Computed values

Compound & Symmetry & Theory & Result \\
\hline
Y₃Ag₂ & Cmmm, #65 & PET-OMAD-S (machine-learned potential) & unit cell volume 254.2 Å³; number of formula units Z 2 \\
LiCuP & P4/nmm & r²SCAN & unit-cell volume 83.88 Å³; number of formula units Z 2; volume per atom 13.98 Å³ \\
YbIn₂O₄ & C2/m, #12 & PET-OMat-S (machine-learned potential) & unit cell volume (Z = 2) 214.0 Å³ \\
ZrW₃C₄ & R3̄m, #166 & PBEsol & cell volume (hexagonal axes) 258.0 Å³; number of atoms in the cell 24 \\
WZ AlAs & - & PET-OMat-S (machine-learned potential) & volume of the conventional unit cell 94.22 Å³; number of atoms in the cell 4 \\
Ta₄Cr₃ & P6/mmm, #191 & HSE06 & volume of the unit cell (7 atoms) 106.7 Å³ \\
HfWV₂O₈ & Pmmm, #47 & MACE-MPA-0 (machine-learned potential) & unit cell volume 140.2 Å³; number of atoms in the cell 12 \\
Na2NiAlF7 & Imma & PET-OMat-S+D3(BJ) (machine-learned potential) & volume of the unit cell (Z = 4) 527.3 Å³ \\